Calculated properties

formula	space group	functional	result
LaAg2In	P63/mmc, no. 194	r²SCAN	Drude plasma frequency 4.07 eV; √⟨v_F²⟩ 4.52 ×10⁵ m/s; product of electrical resistivity ρ and carrier mean free path λ 15.1 ×10⁻¹⁶ Ω m²; minimum plasma frequency 3.44 eV; ω_p,max 4.35 eV; product of resistivity and electron mean free path along the most favourable axis 13.9 ×10⁻¹⁶ Ω m²
Ca2Ag6Al3	R-3c, no. 167	r²SCAN	Drude plasma frequency 3.41 eV; √⟨v_F²⟩ 5.01 ×10⁵ m/s; product of electrical resistivity ρ and carrier mean free path λ 22.9 ×10⁻¹⁶ Ω m²; minimum plasma frequency 3.36 eV; ω_p,max 3.52 eV; product of resistivity and electron mean free path along the most favourable axis 21.5 ×10⁻¹⁶ Ω m²
Sc8CoZn2	C2/m, no. 12	r²SCAN	Drude plasma frequency 1.29 eV; √⟨v_F²⟩ 1.52 ×10⁵ m/s; product of electrical resistivity ρ and carrier mean free path λ 50.7 ×10⁻¹⁶ Ω m²; minimum plasma frequency 0.96 eV; ω_p,max 1.51 eV; product of resistivity and electron mean free path along the most favourable axis 38.9 ×10⁻¹⁶ Ω m²
MgSn5	C2/m	r²SCAN	Drude plasma frequency 8.23 eV; √⟨v_F²⟩ 11.7 ×10⁵ m/s; product of electrical resistivity ρ and carrier mean free path λ 8.94 ×10⁻¹⁶ Ω m²; minimum plasma frequency 7.05 eV; ω_p,max 8.90 eV; product of resistivity and electron mean free path along the most favourable axis 7.88 ×10⁻¹⁶ Ω m²
Sc7Ru3	C2/m, no. 12	r²SCAN	Drude plasma frequency 2.26 eV; √⟨v_F²⟩ 2.13 ×10⁵ m/s; product of electrical resistivity ρ and carrier mean free path λ 22.7 ×10⁻¹⁶ Ω m²; minimum plasma frequency 1.94 eV; ω_p,max 2.65 eV; product of resistivity and electron mean free path along the most favourable axis 17.3 ×10⁻¹⁶ Ω m²
Rh2MoGa	P4/mmm, no. 123	r²SCAN	Drude plasma frequency 5.39 eV; √⟨v_F²⟩ 6.31 ×10⁵ m/s; product of electrical resistivity ρ and carrier mean free path λ 12.5 ×10⁻¹⁶ Ω m²; minimum plasma frequency 5.38 eV; ω_p,max 5.42 eV; product of resistivity and electron mean free path along the most favourable axis 12.2 ×10⁻¹⁶ Ω m²
Sr2Rh3IrSn4	P-4m2, no. 115	r²SCAN	Drude plasma frequency 3.61 eV; √⟨v_F²⟩ 4.86 ×10⁵ m/s; product of electrical resistivity ρ and carrier mean free path λ 19.5 ×10⁻¹⁶ Ω m²; minimum plasma frequency 2.20 eV; ω_p,max 4.14 eV; product of resistivity and electron mean free path along the most favourable axis 14.8 ×10⁻¹⁶ Ω m²
NbVAs2	Pnma	r²SCAN	Drude plasma frequency 0.75 eV; √⟨v_F²⟩ 1.91 ×10⁵ m/s; product of electrical resistivity ρ and carrier mean free path λ 196 ×10⁻¹⁶ Ω m²; minimum plasma frequency 0.62 eV; ω_p,max 0.86 eV; product of resistivity and electron mean free path along the most favourable axis 156 ×10⁻¹⁶ Ω m²
Zr4MoC5	R-3m, no. 166	r²SCAN	Drude plasma frequency 2.75 eV; √⟨v_F²⟩ 3.66 ×10⁵ m/s; product of electrical resistivity ρ and carrier mean free path λ 31.7 ×10⁻¹⁶ Ω m²; minimum plasma frequency 2.73 eV; ω_p,max 2.75 eV; product of resistivity and electron mean free path along the most favourable axis 29.9 ×10⁻¹⁶ Ω m²
Sc2Mg3Ag	Pmm2, no. 25	r²SCAN	Drude plasma frequency 3.94 eV; √⟨v_F²⟩ 3.96 ×10⁵ m/s; product of electrical resistivity ρ and carrier mean free path λ 13.8 ×10⁻¹⁶ Ω m²; minimum plasma frequency 3.43 eV; ω_p,max 4.55 eV; product of resistivity and electron mean free path along the most favourable axis 10.6 ×10⁻¹⁶ Ω m²
KLuAgTe3	P21/m, no. 11	r2SCAN+rVV10	Drude plasma frequency 2.26 eV; √⟨v_F²⟩ 4.39 ×10⁵ m/s; product of electrical resistivity ρ and carrier mean free path λ 44.5 ×10⁻¹⁶ Ω m²; minimum plasma frequency 0.39 eV; ω_p,max 3.00 eV; product of resistivity and electron mean free path along the most favourable axis 24.7 ×10⁻¹⁶ Ω m²
SrMg	Pm-3m, no. 221	r²SCAN	Drude plasma frequency 4.72 eV; √⟨v_F²⟩ 5.98 ×10⁵ m/s; product of electrical resistivity ρ and carrier mean free path λ 14.4 ×10⁻¹⁶ Ω m²
Pd3Au	I4/mmm, no. 139	r²SCAN	Drude plasma frequency 4.78 eV; √⟨v_F²⟩ 3.49 ×10⁵ m/s; product of electrical resistivity ρ and carrier mean free path λ 10.0 ×10⁻¹⁶ Ω m²; minimum plasma frequency 4.37 eV; ω_p,max 4.97 eV; product of resistivity and electron mean free path along the most favourable axis 9.55 ×10⁻¹⁶ Ω m²
Hf2ZrGa4	I4/mmm, no. 139	r²SCAN	Drude plasma frequency 4.27 eV; √⟨v_F²⟩ 5.11 ×10⁵ m/s; product of electrical resistivity ρ and carrier mean free path λ 14.5 ×10⁻¹⁶ Ω m²; minimum plasma frequency 3.76 eV; ω_p,max 5.15 eV; product of resistivity and electron mean free path along the most favourable axis 10.8 ×10⁻¹⁶ Ω m²
SrNi6Sn6	Immm, no. 71	r²SCAN	Drude plasma frequency 3.14 eV; √⟨v_F²⟩ 3.19 ×10⁵ m/s; product of electrical resistivity ρ and carrier mean free path λ 17.6 ×10⁻¹⁶ Ω m²; minimum plasma frequency 2.49 eV; ω_p,max 3.91 eV; product of resistivity and electron mean free path along the most favourable axis 12.7 ×10⁻¹⁶ Ω m²
Sc2PtAg	Fm-3m, no. 225	r²SCAN	Drude plasma frequency 5.35 eV; √⟨v_F²⟩ 5.74 ×10⁵ m/s; product of electrical resistivity ρ and carrier mean free path λ 10.2 ×10⁻¹⁶ Ω m²
Y2CSb	R-3m	r²SCAN	Drude plasma frequency 4.48 eV; √⟨v_F²⟩ 8.16 ×10⁵ m/s; product of electrical resistivity ρ and carrier mean free path λ 21.1 ×10⁻¹⁶ Ω m²; minimum plasma frequency 0.97 eV; ω_p,max 5.44 eV; product of resistivity and electron mean free path along the most favourable axis 14.5 ×10⁻¹⁶ Ω m²
ScMg3Zr3	P63/m, no. 176	r²SCAN	Drude plasma frequency 2.13 eV; √⟨v_F²⟩ 2.18 ×10⁵ m/s; product of electrical resistivity ρ and carrier mean free path λ 25.5 ×10⁻¹⁶ Ω m²; minimum plasma frequency 1.88 eV; ω_p,max 2.56 eV; product of resistivity and electron mean free path along the most favourable axis 17.6 ×10⁻¹⁶ Ω m²
Ca5Mg4	I4/mmm, no. 139	r²SCAN	Drude plasma frequency 3.33 eV; √⟨v_F²⟩ 4.55 ×10⁵ m/s; product of electrical resistivity ρ and carrier mean free path λ 21.8 ×10⁻¹⁶ Ω m²; minimum plasma frequency 3.21 eV; ω_p,max 3.40 eV; product of resistivity and electron mean free path along the most favourable axis 21.0 ×10⁻¹⁶ Ω m²
MgBi2	C2/m	r2SCAN+rVV10	Drude plasma frequency 5.69 eV; √⟨v_F²⟩ 9.37 ×10⁵ m/s; product of electrical resistivity ρ and carrier mean free path λ 15.7 ×10⁻¹⁶ Ω m²; minimum plasma frequency 2.94 eV; ω_p,max 8.00 eV; product of resistivity and electron mean free path along the most favourable axis 9.04 ×10⁻¹⁶ Ω m²
La6Ni3Sn14	Pmm2, no. 25	r²SCAN	Drude plasma frequency 2.76 eV; √⟨v_F²⟩ 4.39 ×10⁵ m/s; product of electrical resistivity ρ and carrier mean free path λ 31.8 ×10⁻¹⁶ Ω m²; minimum plasma frequency 1.75 eV; ω_p,max 3.41 eV; product of resistivity and electron mean free path along the most favourable axis 21.9 ×10⁻¹⁶ Ω m²
Sr2Ag3Sn4Ge	P-4m2, no. 115	r²SCAN	Drude plasma frequency 3.39 eV; √⟨v_F²⟩ 5.79 ×10⁵ m/s; product of electrical resistivity ρ and carrier mean free path λ 28.4 ×10⁻¹⁶ Ω m²; minimum plasma frequency 1.63 eV; ω_p,max 3.99 eV; product of resistivity and electron mean free path along the most favourable axis 21.5 ×10⁻¹⁶ Ω m²
WPt6Ag	P4/mmm, no. 123	r²SCAN	Drude plasma frequency 3.48 eV; √⟨v_F²⟩ 3.42 ×10⁵ m/s; product of electrical resistivity ρ and carrier mean free path λ 15.9 ×10⁻¹⁶ Ω m²; minimum plasma frequency 2.89 eV; ω_p,max 3.74 eV; product of resistivity and electron mean free path along the most favourable axis 14.3 ×10⁻¹⁶ Ω m²
SrAg	Pnma, no. 62	r²SCAN	Drude plasma frequency 3.46 eV; √⟨v_F²⟩ 5.19 ×10⁵ m/s; product of electrical resistivity ρ and carrier mean free path λ 22.5 ×10⁻¹⁶ Ω m²; minimum plasma frequency 2.90 eV; ω_p,max 3.85 eV; product of resistivity and electron mean free path along the most favourable axis 18.4 ×10⁻¹⁶ Ω m²